formula & space group & method & result \\
\hline
LaFeZr$_2$N$_4$ & Cmcm & r²SCAN & hull distance 52 meV/atom; cohesive energy of the solid 6.38 eV atom⁻¹; D(E$_F$) 0.41 per eV per atom; Sommerfeld parameter γ from the bare DOS at E$_F$ 7.76 mJ/(mol K²); theoretical density 6.97 g cm⁻³ \\
MgAg$_4$Ga$_2$ & I4/mmm & r²SCAN & hull distance 94 meV/atom; cohesive energy of the solid 2.68 eV atom⁻¹; D(E$_F$) 0.24 per eV per atom; Sommerfeld parameter γ from the bare DOS at E$_F$ 3.99 mJ/(mol K²); theoretical density 7.93 g cm⁻³ \\
TiMnH$_4$ & P4/mmm & r2SCAN, harmonic & vibrational entropy S$_{vib}$ at 298 K (r2SCAN) 60.6 J/(mol K); highest Γ-point phonon frequency without LO-TO splitting (r2SCAN) 1378 cm⁻¹; r²SCAN minimum phonon frequency (negative if imaginary, otherwise set to 0) 0 cm⁻¹; lowest zone-center optical phonon frequency from r2SCAN (imaginary modes shown as negative) 186 cm⁻¹; mean phonon wavenumber at the r²SCAN level 830 cm⁻¹; ZPVE (r²SCAN) 154.3 meV/atom \\
Ta$_4$BTe$_8$ & Pbam & r2SCAN+rVV10 & hull distance 0.0 meV/atom; cohesive energy of the solid 5.07 eV atom⁻¹; D(E$_F$) 0.25 per eV per atom; Sommerfeld parameter γ from the bare DOS at E$_F$ 7.5 mJ/(mol K²); theoretical density 8.53 g cm⁻³; E$_{form}$ (SOC) -0.473 eV atom⁻¹ \\
ScMg$_2$Ag & F$\bar{4}$3m & r²SCAN & hull distance 8 meV/atom; cohesive energy of the solid 2.72 eV atom⁻¹; D(E$_F$) 0.52 per eV per atom; Sommerfeld parameter γ from the bare DOS at E$_F$ 4.84 mJ/(mol K²); theoretical density 4.17 g cm⁻³ \\
Mg$_3$RhAg$_2$ & P4/mmm & r²SCAN & lowest zone-center optical phonon frequency (negative if imaginary) 79.04 cm⁻¹; orientation-averaged linear thermal expansion coefficient α$_L$(300 K) 16.91 ppm/°C; overall Grueneisen parameter (T = 300 K) 1.813; C$_p$ at 300 K 144.78 J/(mol K); entropy at 298.15 K 205.68 J/(mol K) \\
Sn6SbTe3S2 & C2/m & r2SCAN+rVV10 & hull distance 72 meV/atom; cohesive energy of the solid 3.35 eV atom⁻¹; D(E$_F$) 0.33 per eV per atom; Sommerfeld parameter γ from the bare DOS at E$_F$ 9.2 mJ/(mol K²); theoretical density 6.25 g cm⁻³; E$_{form}$ (SOC) -0.236 eV atom⁻¹ \\
CoNi3 & I4/mmm & PBEsol+DMFT & γ 109.80 mJ/(mol K²) \\